Computed values

glassy AlZrOx (Al:Zr = 92:8) was studied in r2SCAN+rVV10 (remark: a learned potential made the glass), where its average Born effective charge of Al equals 2.81 e, its average Born effective charge of O equals -1.91 e and its average Born effective charge of Zr equals 4.48 e.
Within r2SCAN, RhInGe in P-62m is found to have an interband imaginary permittivity ε″ at 3 eV of 14 and an interband imaginary permittivity ε″ at 5 eV of 12.